DFT results

## LiSi2N3 [Cmc21]
r2SCAN meta-GGA results
excess energy of the non-polar reference phase over the polar crystal: 287 meV/atom